r2SCAN+rVV10 run on P4/mmm BaNb7O9 (001) on I-42d AgGaS2 (101) finished: shortest distance across = 2.65 Å, interface dipole = -2.57 eV
r2SCAN+rVV10 run on Fd-3m La2Sn2O7(100) on P-4m2 Si3Ge(110) [diamond structure (100)] finished: shortest distance across = 1.61 Å
r2SCAN+rVV10 run on Fm-3m SrCl2 (110) on P3_221 SiO2 (01-11) finished: shortest distance across = 2.09 Å
r2SCAN+rVV10 run on P4/mmm FePt (100) on I4/mmm XeF2 (110) finished: shortest distance across = 1.96 Å